- NiSbV6 [No. 200]: r2SCAN field gradient Vzz (V) -2.48 ×10²¹ V/m², field gradient's asymmetry (V) 0.17, quadrupole coupling size (V) 3.12 MHz, highest NQR line (V) 0.667 MHz, field gradient Vzz (Ni) 0.00 ×10²¹ V/m², field gradient Vzz (Sb) 0.00 ×10²¹ V/m²
- (102)-oriented BeP4Si2Zn surface [No. 82]: r2SCAN+rVV10 surface energy 1.3 J/m²
- (110)-oriented InMgRhZr surface [No. 216], 9.3 Å thick: sX-LDA (remark: doubtful: it includes the strain energy of another functional's geometry) surface energy 1.5 J/m²
- titanite-type CaO5Si2: r2SCAN density 3.65 g/cm³, energy above competing phases 63 meV/atom, cohesive energy 6.30 eV/atom